MgLi3O [Pm-3m, No. 221] was studied in r2SCAN+rVV10, where its unit cell volume equals 68.62 Å³, its number of formula units Z equals 1 and its volume per atom equals 13.72 Å³. RuSi2 [C2/m, No. 12] was studied in r2SCAN meta-GGA, where its unit cell volume (Z = 4) equals 167.0 Å³. Within r2SCAN meta-GGA, Mo3Ge4Si2 [C222, No. 21] is found to have a unit cell volume of 260.1 Å³ and a number of atoms in the cell of 18. Within GGA-PBE, ordered Sn0.25Si0.75C [P-43m, No. 215] is found to have a unit cell volume (8 atoms) of 94.54 Å³ and a volume per atom of 11.82 Å³. Sc3N [R-3c, No. 167] was studied in GGA-PBEsol, where its unit cell volume (hexagonal axes, Z = 6) equals 420.3 Å³. Within GGA-PBE, B2 AlRh is found to have a unit cell volume of 27.04 Å³ and a number of formula units Z of 1. Within r2SCAN meta-GGA, Ga2Au6Cu [C2/m, No. 12] is found to have a unit cell volume (Z = 2) of 300.1 Å³ and a volume per atom of 16.67 Å³. Within GGA-PBEsol, α-Cs3Sb2Cl9 [P-3m1] is found to have a unit cell volume (Z = 1) of 454.8 Å³. Ag2PbGeS4 [Ama2] was studied in r2SCAN meta-GGA, where its unit cell volume equals 729.3 Å³, its number of atoms in the cell equals 32 and its volume per atom equals 22.79 Å³. Within rVV10, C7Br9N [Fdd2, No. 43] is found to have a unit cell volume of 3068 Å³ and a number of formula units Z of 8. Within PET-OMAD-S+D3(BJ) (machine-learned potential), rock-salt NaF is found to have a unit cell volume (8 atoms) of 95.95 Å³. Within r2SCAN+rVV10, CdI2-type SnSe2 is found to have a unit cell volume of 79.21 Å³, a number of atoms in the cell of 3 and a volume per atom of 26.40 Å³. SnNi4LuB [F-43m, No. 216] was studied in r2SCAN meta-GGA, where its unit cell volume equals 412.2 Å³, its number of formula units Z equals 4 and its volume per atom equals 14.72 Å³. Within MACE-MPA-0+D3(BJ) (machine-learned potential), Li4SrN2 [I41/amd] is found to have a unit cell volume (28 atoms) of 369.5 Å³. Al4Ge3 [R-3m, No. 166] was studied in r2SCAN meta-GGA, where its unit cell volume (hexagonal axes) equals 458.4 Å³ and its number of atoms in the cell equals 21. ZnSrNa2Sb2 [Pmc2_1, No. 26] was studied in r2SCAN+rVV10, where its unit cell volume equals 330.1 Å³ and its number of formula units Z equals 2. Nd2Si2O7 [C2/m, No. 12] was studied in r2SCAN meta-GGA, where its unit cell volume equals 311.7 Å³ and its number of formula units Z equals 2. Within DFT-LDA, InAlCr4B4 [C2/m, No. 12] is found to have a unit cell volume of 194.1 Å³ and a number of formula units Z of 2. Within HSE06 hybrid DFT, Pb5ZnSe2Te4 [P3m1] is found to have a unit cell volume of 486.9 Å³ and a number of atoms in the cell of 12. Within PBEsol+D3(BJ), NaKF2 [R-3m] is found to have a unit cell volume (hexagonal axes) of 177.4 Å³ and a number of atoms in the cell of 12. Within r2SCAN meta-GGA, Ni3Co2 [Fdd2, No. 43] is found to have a unit cell volume of 429.6 Å³ and a number of atoms in the cell of 40. La2GeBr2 [P-3m1, No. 164] was studied in MACE-MPA-0+D3(BJ) (machine-learned potential), where its unit cell volume (5 atoms) equals 161.0 Å³. Within GFN1-xTB (tight binding), NbSi4C3Ge2 [P3m1, No. 156] is found to have a unit cell volume (10 atoms) of 145.6 Å³. Within optB86b-vdW, Pt3Te2Se4 [C2/m] is found to have a unit cell volume (18 atoms) of 396.9 Å³. NiY10Sb5 [Pmc2_1, No. 26] was studied in r2SCAN+rVV10, where its unit cell volume (Z = 2) equals 872.0 Å³. Within PET-OMat-S (machine-learned potential), Cr2NbZrGe2 [P4mm, No. 99] is found to have a unit cell volume (6 atoms) of 93.98 Å³. Within r2SCAN meta-GGA, CoSrGe3 [I4mm, No. 107] is found to have a unit cell volume (Z = 2) of 187.7 Å³. Co2RhIr2 [P-3m1] was studied in r2SCAN meta-GGA, where its unit cell volume equals 64.75 Å³ and its number of atoms in the cell equals 5. Within PBE+D3(BJ), Sb6TeSe5 [P3m1] is found to have a unit cell volume (12 atoms) of 329.4 Å³. Within r2SCAN+rVV10, HfCrN2 [I4_1/amd, No. 141] is found to have a unit cell volume (16 atoms) of 167.3 Å³. Ca2PdO3 [Immm] was studied in GGA-PBEsol, where its unit cell volume equals 155.2 Å³ and its number of formula units Z equals 2. Within r2SCAN meta-GGA, Rb3AcF7 [Cm] is found to have a unit cell volume (22 atoms) of 506.9 Å³.